Calculated properties

compound & symmetry & method & result \\
\hline
cubic perovskite CaCsF3 & - & PBEsol & unit cell volume (5 atoms) 90.98 Å³; volume per atom 18.20 Å³ \\
Ba4CrOsTc2O12 & P4/mmm & r2SCAN+U & unit cell volume 258.4 Å³; number of formula units Z 1 \\
Cl6GaTl & No. 148 & PBEsol & unit cell volume (hexagonal axes, Z = 3) 560.7 Å³ \\
Fe5CuSe6 & R-3 & MACE-MPA-0 (machine-learned potential) & unit cell volume (hexagonal axes, Z = 3) 583.8 Å³; volume per atom 16.22 Å³ \\